Q: What does PET-MAD, by classical dynamics give for α-PbO2-type SnO2 in Pbcn (element: O, temperature: 1200, vacancies: 2) (remark: an upper limit)?
A: The log10 of O's tracer diffusion coefficient (or its upper limit) at 1200 K with 2% of its sites empty, in dynamics under a universal potential is -8.29 cm²/s and the log10 of O's ionic conductivity (or its upper limit) at 1200 K with 2% of its sites empty, in dynamics under a universal potential is -2.77 S/cm.

Task: estimate the PET-MAD, by classical dynamics result for cubic double perovskite Sr2GaSbO6 (element: O, temperature: 1200, vacancies: 2) (remark: an upper limit).
Answer: log10 of O's tracer diffusion coefficient (or its upper limit) at 1200 K with 2% of its sites empty, in dynamics under a universal potential -6.83 cm²/s and log10 of O's ionic conductivity (or its upper limit) at 1200 K with 2% of its sites empty, in dynamics under a universal potential -1.28 S/cm